DFT results

- Mg4Ni3 [C2/m]: PET-OMat-S (machine-learned potential) volume of the unit cell (14 atoms) 227.6 Å³
- Nb$_{3}$W$_{4}$Mo [P4/mmm, #123]: PET-OMat-S (machine-learned potential) volume of the conventional unit cell (8 atoms) 134.6 Å³, volume per atom 16.82 Å³
- Pb$_{2}$HgO$_{2}$Cl$_{2}$ [C2/m, #12]: DFT-PBEsol conventional cell volume 302.1 Å³, number of formula units Z 2
- MgHfNiIr [F-43m]: DFT (r2SCAN) cell volume V (Z = 4) 247.7 Å³, volume per atom 15.48 Å³